GGA-PBEsol run on orthorhombic KPbVO₄ (Pnma, #62) finished: density = 5.42 g/cm³, energy above competing phases = -14 meV/atom
r²SCAN run on Be3Zn2CdSe3Te3 (Cm) finished: density = 5.162 g/cm³, mean distance to the nearest neighbour = 2.435 Å, lattice constant a = 7.011 Å, lattice constant b = 12.16 Å, lattice constant c = 7.110 Å, β of the conventional cell = 109.1 °
r²SCAN run on Ti2PdCu2 (P4/nmm) finished: density = 7.71 g/cm³, energy above competing phases = 14 meV/atom, cohesive energy = 4.57 eV/atom, states at Fermi level = 0.41 per eV per atom
r²SCAN run on glassy Mo₆₇Nb₃₃ (remark: a learned potential made the glass) finished: density = 9.324 g/cm³, mean coordination = 12.89, mean bond length = 2.933 Å, formation energy = 0.265 eV/atom
r²SCAN run on rhombohedral Rb₄Au₇Sn₂ (R3̄m, #166) finished: density = 8.23 g/cm³, energy above competing phases = -24 meV/atom, cohesive energy = 2.94 eV/atom, states at Fermi level = 0.25 per eV per atom
r²SCAN run on Cs8(NO2)(N3)7 (Pc) finished: density = 3.37 g/cm³, energy above competing phases = 20 meV/atom, cohesive energy = 3.93 eV/atom
r²SCAN run on monoclinic BaSr₄Au (C2/c, #15) finished: density = 3.71 g/cm³, formation energy with spin-orbit coupling = -0.290 eV/atom
r2SCAN+U run on orthorhombic V₂SiO₆ (Pnma, #62) finished: density = 3.96 g/cm³, energy above competing phases = 27 meV/atom
r²SCAN run on trigonal BaRuI₆ (P3̄1m, #162) finished: density = 4.32 g/cm³, energy above competing phases = 127 meV/atom, cohesive energy = 2.72 eV/atom
r2SCAN+rVV10 run on Sc4Sb3Te (Cmmm) finished: density = 5.56 g/cm³, energy above competing phases = 8 meV/atom, cohesive energy = 4.68 eV/atom, states at Fermi level = 0.29 per eV per atom
r2SCAN+U+rVV10 run on trigonal MgTiCl₆ (P3̄1m, #162) finished: density = 2.38 g/cm³, energy above competing phases = 66 meV/atom
r²SCAN run on orthorhombic Mg₃NbRh₄ (Pmmm, #47) finished: density = 7.91 g/cm³, energy above competing phases = 34 meV/atom, cohesive energy = 4.75 eV/atom, states at Fermi level = 0.38 per eV per atom
r2SCAN+U+rVV10 run on Sn3VO5 (P21/c) finished: density = 5.83 g/cm³, energy above competing phases = 40 meV/atom
r2SCAN+rVV10 run on Hf3Sn5S12 (R-3m) finished: density = 5.42 g/cm³, energy above competing phases = 117 meV/atom, cohesive energy = 4.71 eV/atom, states at Fermi level = 0.22 per eV per atom
r²SCAN run on tetragonal Zr₄N₃ (I4/mmm, #139) finished: density = 6.99 g/cm³, cohesive energy = 6.95 eV/atom, states at Fermi level = 0.717 per eV per atom
r2SCAN+rVV10 run on monoclinic BaAu₂GeTe₂Se₂ (C2, #5) (remark: elastically unstable) finished: density = 6.99 g/cm³
r²SCAN run on triclinic CaSi₂B₂O₈ (P1̄, #2) finished: density = 3.77 g/cm³, energy above competing phases = 159 meV/atom, cohesive energy = 6.41 eV/atom [experiment: CaSi2B2O8 (danburite, Pnma): density = 3 g/cm³ (single crystal)]
r2SCAN+rVV10 run on SrPtIn (Pnma) finished: density = 9.13 g/cm³, energy above competing phases = -17 meV/atom, cohesive energy = 4.44 eV/atom, states at Fermi level = 0.47 per eV per atom
r²SCAN run on triclinic Ta₃Sb₅O₁₆ (P1, #1) finished: density = 7.23 g/cm³, energy above competing phases = 0 meV/atom, cohesive energy = 5.58 eV/atom
r2SCAN+U run on trigonal VSi₂B₂O₈ (P3̄, #147) finished: density = 3.35 g/cm³, energy above competing phases = 27 meV/atom
r²SCAN run on HgUO4 (Cmmm) finished: density = 8.96 g/cm³, energy above competing phases = 0 meV/atom, cohesive energy = 5.18 eV/atom
r²SCAN run on tetragonal Cs₂MoCl₄IBr (I4mm, #107) finished: density = 3.894 g/cm³, mean distance to the nearest neighbour = 2.751 Å, lattice constant a = 7.746 Å, lattice constant c = 10.10 Å, mean distance from the Mo site to its 6 nearest neighbours = 2.486 Å
r2SCAN+rVV10 run on Nb3As (Pm-3n) finished: density = 8.79 g/cm³, cohesive energy = 6.27 eV/atom, states at Fermi level = 0.353 per eV per atom
r²SCAN run on Al4B2N4AsP (Cm) finished: density = 3.539 g/cm³, mean distance to the nearest neighbour = 1.788 Å, lattice constant a = 5.647 Å, lattice constant b = 9.221 Å, lattice constant c = 5.646 Å, β of the conventional cell = 111.5 °